First-principles data

rSCAN run on RbY2TlSe4 (P-6m2) finished: orientationally averaged effective hole mass (harmonic average) = 0.735 m₀
HSE06 run on potassium niobate (P4mm), -2% (110) biaxial strain (remark: doubtful) finished: orientationally averaged effective hole mass (harmonic average) = 1.381 m₀